Compound; Symmetry; Method; Cell volume [Å³]; Number of atoms in the cell; Volume per atom [Å³]
LaMg11Ni; C2/m; r2SCAN; 584.2; 26; 22.47